Calculated properties

crystal  space group  functional  remark  mixing energy relative to Sr₂CaSnTe₄ and Sr₂CaSnSe₄ in the P2/m structure [meV per atom]
Sr2CaSnTeSe3  Pm  LDA (VWN)  doubtful: it includes the strain energy of another functional's geometry  19.78